Simulation summary

r²SCAN gives orthorhombic Cu$_2$CdSiS$_2$Se$_2$ (space group No. 42) a conventional cell volume of 661.6 Å³ and a number of atoms in the cell of 32.
PBEsol predicts that hexagonal indium nitride has a conventional cell volume (4 atoms) of 61.99 Å³ and a volume per atom of 15.50 Å³.
PBE predicts that orthorhombic VMoGeSi$_3$ (space group No. 38) has a conventional cell volume (Z = 2) of 165.1 Å³ and a volume per atom of 13.76 Å³.
PBEsol predicts that rhombohedral SnSiC$_2$ (space group No. 160) has a conventional cell volume (hexagonal axes) of 156.6 Å³, a number of formula units Z of 3 and a volume per atom of 13.05 Å³.
SevenNet-0 (machine-learned potential) predicts that tetragonal AgGa$_2$AsTe$_2$ (space group No. 119) has a conventional cell volume (12 atoms) of 346.7 Å³.
r2SCAN+D4 predicts that grumiplucite (Bi2HgS4) (space group C2/m) has a conventional cell volume of 716.0 Å³, a number of formula units Z of 4 and a volume per atom of 25.57 Å³.
PET-OMAD-S (machine-learned potential) predicts that hexagonal strontium digallide (space group No. 191) has a conventional cell volume of 75.06 Å³ and a number of formula units Z of 1.
PET-MAD-S 1.6 (machine-learned potential) gives cubic BaSrCaMoO$_6$ (space group No. 216) a conventional cell volume (40 atoms) of 575.3 Å³.